Simulation summary

Sr3ZnSb2O9 (P-3m1); r2SCAN+SOC; undoped Seebeck coefficient at 900 K -645 μV/K
In5S5Br (Pmn21); r2SCAN+SOC; undoped Seebeck coefficient at 900 K -130 μV/K